Computed values

Crystal  Symmetry  Functional  Magnetic moment [μB/atom]
NaMgUBr6  #163  r2SCAN+U  0.33